DFT results

| Formula | Space group | Case | Functional | Result | measured |
|---|---|---|---|---|---|
| Ta<sub>2</sub>WSe<sub>6</sub> | C2/m, #12 | - | r2SCAN+rVV10 | ε<sub>2</sub> at 3 eV excluding the intraband (Drude) term 7.2; ε<sub>2</sub> at 5 eV excluding the intraband (Drude) term 9.7 | - |
| Sr<sub>2</sub>InNbO<sub>6</sub> | Fm-3m, #225 | - | DFT-r2SCAN | 5s orbital population per In atom (occupied states) 0.5; In 5s-band center vs. VBM (occupied states) -5.39 eV; 5p orbital population per In atom (occupied states) 0.7; In 5p-band center vs. VBM (occupied states) -3.39 eV; 4d orbital population per Nb atom (occupied states) 2.6; Nb 4d-band center vs. VBM (occupied states) -3.54 eV | - |
| Pb3Zn2Te5 | I-4m2 | on the lattice of Hg3Zn2Te5 | DFT-PBEsol | frequency of the lowest Γ-point optical mode (negative values denote imaginary frequencies) -55.52 cm^-1 | - |
| HfNb<sub>15</sub> | Pm-3m, #221 | - | DFT-r2SCAN | superconducting gap parameter Δ 3.8 meV; superconducting gap spread 17 %; λ<sub>L</sub> 44 nm; coherence length in the superconducting state 9.9 nm; electronic specific heat coefficient γ including electron-phonon enhancement 160 mJ/(K² mol of formula units); spin-summed Fermi-level DOS 1.47 per eV per atom | - |
| Sr(IO<sub>3</sub>)<sub>2</sub> | P-1, #2 | - | DFT-r2SCAN | hull distance 0.0 meV/atom; cohesive energy (E<sub>coh</sub>) 3.51 eV per atom; mass density 5.00 g/cm³; E<sub>form</sub> (SOC) -1.121 eV per atom | density = 5.045 g/cm³ (288 K), formation enthalpy = -1019.2 kJ/mol (298 K) |
| cubic TiC(100)/bcc Mo(100) interface | - | - | r2SCAN+rVV10 | work of separation 5.41 J/m²; closest atomic contact across the interface 2.05 Å; contact potential difference 0.713 eV | - |
| IrAsP | P21/c | - | DFT-r2SCAN | E<sub>form</sub> -0.72 eV per atom | - |
| LaCu<sub>2</sub>GaGe | P4/nmm, #129 | - | DFT-r2SCAN | E<sub>form</sub> -0.57 eV per atom | - |